Computed values

Within r²SCAN, V2Cr3 (space group I4/mmm) is found to have an unscreened Drude plasma energy of 4.97 eV, an unscreened plasma energy (minimum over polarisation directions) of 3.46 eV, an energy of the lowest-lying plasmon of 10.32 eV, a percentage of solar radiation absorbed by an opaque slab of 43 %, a fraction of daylight transmitted by a 10-nm-thick film of 13 % and a spectral width of the hyperbolic regime of 0.00 eV.
Hf2AsSe2 (space group R-3m) was studied in r2SCAN+rVV10, where its unscreened Drude plasma energy equals 3.72 eV, its unscreened plasma energy (minimum over polarisation directions) equals 1.24 eV, its energy of the lowest-lying plasmon equals 19.43 eV, its onset of interband transitions equals 0.81 eV, its negative of the ratio of the real to the imaginary part of the permittivity at 633 nm equals 0.06 and its percentage of solar radiation absorbed by an opaque slab equals 59 %.
Pd4AcH6 (space group P1) was studied in r²SCAN, where its unscreened Drude plasma energy equals 3.14 eV, its unscreened plasma energy (minimum over polarisation directions) equals 2.65 eV, its percentage of solar radiation absorbed by an opaque slab equals 59 %, its fraction of daylight transmitted by a 10-nm-thick film equals 42 % and its average interband ε₂ between 800 and 2500 nm equals 14.
Within r²SCAN, Al2Cr (space group Pnma) is found to have an unscreened Drude plasma energy of 3.57 eV, an unscreened plasma energy (minimum over polarisation directions) of 2.15 eV, an energy of the lowest-lying plasmon of 17.32 eV, a negative of the ratio of the real to the imaginary part of the permittivity at 633 nm of 0.15, a percentage of solar radiation absorbed by an opaque slab of 39 % and a fraction of daylight transmitted by a 10-nm-thick film of 22 %.
Within r²SCAN, TiPd2Ag (space group P4/mmm) is found to have an unscreened Drude plasma energy of 4.01 eV, an unscreened plasma energy (minimum over polarisation directions) of 3.96 eV, an energy of the lowest-lying plasmon of 9.13 eV, a percentage of solar radiation absorbed by an opaque slab of 45 %, a fraction of daylight transmitted by a 10-nm-thick film of 19 % and a spectral width of the hyperbolic regime of 0.00 eV.
Within r²SCAN, In2Ba6N (space group Fm-3m) is found to have an unscreened Drude plasma energy of 2.07 eV, an energy of the lowest-lying plasmon of 7.55 eV, a percentage of solar radiation absorbed by an opaque slab of 58 %, a fraction of daylight transmitted by a 10-nm-thick film of 48 % and an average interband ε₂ between 800 and 2500 nm of 14.
Ca3Pd7P2 (space group Cmmm) was studied in r²SCAN, where its unscreened Drude plasma energy equals 3.64 eV, its unscreened plasma energy (minimum over polarisation directions) equals 3.52 eV, its energy of the lowest-lying plasmon equals 10.79 eV, its negative of the ratio of the real to the imaginary part of the permittivity at 633 nm equals 0.17, its percentage of solar radiation absorbed by an opaque slab equals 41 % and its fraction of daylight transmitted by a 10-nm-thick film equals 30 %.
Within r²SCAN, In3Pd12Hf (space group P4/mmm) is found to have an unscreened Drude plasma energy of 3.74 eV, an unscreened plasma energy (minimum over polarisation directions) of 2.59 eV, a negative of the ratio of the real to the imaginary part of the permittivity at 633 nm of 0.06, a percentage of solar radiation absorbed by an opaque slab of 40 %, a fraction of daylight transmitted by a 10-nm-thick film of 16 % and a spectral width of the hyperbolic regime of 0.00 eV.